| crystal | symmetry | method | hole effective mass along c [mₑ] | a-axis hole effective mass [mₑ] | hole effective mass along the b axis [mₑ] |
|---|---|---|---|---|---|
| orthorhombic La$_{2}$FeN$_{3}$ | Immm | DFT-r2SCAN | 0.88 | 1.4 | 2.9 |